Formula; Space group; Case; Method; Remark; Result
Cs(NH3)NH2; Pnma; -; DFT-r2SCAN; -; "Cs-projected ⟨ωph⟩ 53 cm⁻¹; N-projected ⟨ωph⟩ 395 cm⁻¹; H-projected ⟨ωph⟩ 1618 cm⁻¹"
B₄N₂PAs; P3m1; strained +2.25% in shear between [112̄0] and [0001]; DFT-PBEsol; without LO-TO splitting; highest-frequency Γ mode without LO–TO splitting 987 cm⁻¹
CsCaPmCl₆; P3̄1c; -; r2SCAN+rVV10 shifted to the HSE06 gap; -; "long-wavelength index of refraction 1.61; ion-clamped dielectric constant 2.60; refractive index at 589 nm 1.63; Δn(λ → ∞) 0.006; birefringence at 589 nm 0.006; Abbe number Vd 43"
Li₃Ag₅F₈; R3̄m; -; DFT-r2SCAN; -; calculated energy gap 0.1 eV
Sc(OH)Br₂·5H₂O; P1̄; -; r2SCAN+rVV10; -; "dE_g/dP 13.6 meV/GPa; calculated slope of Eg versus the natural logarithm of volume -0.25 eV; calculated V(∂Eg^dir/∂V) -0.17 eV; bulk modulus 18.7 GPa"
Tb3SiBr3; I4132; -; r2SCAN+rVV10; -; bulk modulus 44 GPa
CaFeGaO₄; Cmcm; calculated at 300 K; r2SCAN+U; -; "median free path of the heat carriers 37 nm; median phonon group velocity (heat-carrying modes) 3.5 km s⁻¹; median τ of heat-carrying phonons 9.6 ps"
Y2ZrGeSe6; P21/m; -; r2SCAN+rVV10; -; calculated energy gap 1.0 eV
FeCoAl₂; P4/mmm; neutral Al vacancy, in the aluminum-rich limit; DFT-r2SCAN; ends as Fe on Al's site beside a vacancy of Fe; E_f 1.8 eV
VO₂F; C2/c; -; r2SCAN+U+rVV10; -; formation enthalpy -2.4 eV/atom
InAl₂NAs₂; P3m1; -; PBEsol+D3; -; calculated energy gap 0.0 eV
BiInO3; R3c; -; DFT-r2SCAN; -; "maximum phonon wavenumber 619 cm⁻¹; phonon band centre 279 cm⁻¹; θD (from mean phonon frequency) 536 K; maximum phonon gap width Δω_max 36 cm⁻¹; zero-point energy (ZPE) 52.0 meV per atom; cV(298 K) 0.280 kJ/(kg K)"
Y₆WO₁₂; R3̄; self-trapped hole (STH); DFT-r2SCAN; -; "polaron self-trapping energy 0.74 eV; energy level above the valence band maximum 1.98 eV; lattice distortion energy 1.24 eV"
AgCuAl2Te4; I-4; -; PBEsol, with HSE06's band energies; -; "weighted electron mobility 91 cm² V⁻¹ s⁻¹; mobility of electrons along the unique axis c of a uniaxial crystal 1600 cm² V⁻¹ s⁻¹"
Li₂ZrTeO₆; R3; -; r2SCAN shifted to the HSE06 gap; -; "energy at which direct absorption first reaches 1 per micrometre 5.25 eV; calculated absorption edge offset above Eg 0.39 eV; energy at which direct absorption first reaches 10 per micrometre 5.57 eV; direct-transition absorption coefficient α(589 nm) 0.00 per μm; maximum theoretical PV efficiency for a 0.5-micrometer-thick absorber (direct absorption only) 0.0 %"
Nb₄Ga₂CN; P3̄m1; -; DFT-r2SCAN; -; "Nb 4d orbital occupancy per atom 3.9; normalized first moment of the occupied Nb 4d projected density of states about EF -3.10 eV; Ga 4s orbital occupancy per atom 1.1; normalized first moment of the occupied Ga 4s projected density of states about EF -6.60 eV; Ga 4p orbital occupancy per atom 2.1; normalized first moment of the occupied Ga 4p projected density of states about EF -3.21 eV"